Calculations on Ca1 O4 S1 (P6222) with r²SCAN yield an elastic constant C11 of 110 GPa, an elastic constant C12 of 38.5 GPa, an elastic constant C13 of 37.9 GPa, an elastic constant C33 of 152 GPa and an elastic constant C44 of 33.9 GPa.

Calculations on Al3 C3 Nb4 Sc2 (C2/c) with r²SCAN yield an elastic constant C46 of -0.5 GPa.